Simulation summary

Ge₄Sn (Cm, #8), V_Ge (q = 0) (site 3 of 8), supercell of 30 atoms; DFT (LDA) (remark: doubtful: a label or description may not fit the structure that was computed); density of states within about 0.4 eV of the Fermi level: 0.218 states/eV per atom
Ti3Pd5 (P4/mmm), Pb substituting for Ti (next to 10 Pd and 4 Ti), 1 in 12; DFT (PBEsol); density of states within about 0.4 eV of the Fermi level: 0.791 states/eV per atom
C6H14AgN4O12 (P-1); BEEF-vdW; density of states within about 0.4 eV of the Fermi level: 0.096 states/eV per atom
Al₃IrY₂ (P6₃/mmc, #194), Sc_Y, 1-in-12 replacement; MS-B86bl; density of states within about 0.4 eV of the Fermi level: 0.520 states/eV per atom
CrIr₆Mn (P6̄m2, #187); DFT (PBEsol); density of states within about 0.4 eV of the Fermi level: 0.876 states/eV per atom; spin polarisation near the Fermi level: 32.10 %; shear modulus (Hill average): 180.1 GPa; Young's modulus (Hill average): 458.9 GPa; highest zone-centre vibration of the computed cell: 246.9 cm⁻¹; largest spin moment on one atom: 2.115 μB
Pb₅Pt₆Sn (R32, #155), under biaxial strain of -0.75% in the (0001) plane; AM05; density of states within about 0.4 eV of the Fermi level: 0.454 states/eV per atom
C₂Ge₆PbSi (Imm2, #44), 1/1 superlattice; DFT (r2SCAN) (remark: doubtful); density of states within about 0.4 eV of the Fermi level: 0.231 states/eV per atom
Hf2Zr2C (P4/mmm), 1 + 1 superlattice; HSE03; density of states within about 0.4 eV of the Fermi level: 0.946 states/eV per atom
Ti6Rh7Al16 (Fm-3m), Au substituting for Rh (site 1 of 2), 1 in 7; BEEF-vdW; density of states within about 0.4 eV of the Fermi level: 0.454 states/eV per atom
BrCeSe (P4/nmm, #129); BEEF-vdW; density of states within about 0.4 eV of the Fermi level: 1.568 states/eV per atom; spin polarisation near the Fermi level: 97.27 %; largest spin moment on one atom: 0.998 μB
GeIrMg (P6̄2m, #189); DFT (LDA); density of states within about 0.4 eV of the Fermi level: 0.331 states/eV per atom
CuNbPd₆ (Amm2, #38); MS-B86bl; density of states within about 0.4 eV of the Fermi level: 0.760 states/eV per atom
BiHf₂ (I4/mmm, #139); DFT (r2SCAN); density of states within about 0.4 eV of the Fermi level: 0.757 states/eV per atom
Ag₂Au₆Zn₃ (C2/m, #12); r2SCAN+SOC; density of states within about 0.4 eV of the Fermi level: 0.245 states/eV per atom
Ag₄LaMg₂Sr₅ (I4/mmm, #139); DFT (PBEsol); density of states within about 0.4 eV of the Fermi level: 0.783 states/eV per atom; shear modulus (Hill average): 14.86 GPa; Young's modulus (Hill average): 38.26 GPa; elastic constant C11: 53.84 GPa; elastic constant C12: 17.00 GPa; elastic constant C13: 23.92 GPa
Ag₅MgZn₂ (I4/mcm, #140); DFT (r2SCAN); density of states within about 0.4 eV of the Fermi level: 0.259 states/eV per atom